Calculated properties

formula & system & functional & E_form at the VBM (q = +1) [eV] & E_form at the VBM (q = 0) [eV] & E_form at the VBM (q = -1) [eV] \\
\hline
orthorhombic CdP2 & sulfur on the phosphorus site, Wyckoff position 4a at (0.01, 0.73, 0.15), chemical potentials most favourable to the defect & r2SCAN with HSE06 band edges & 0.41 & 1.82 & 3.30 \\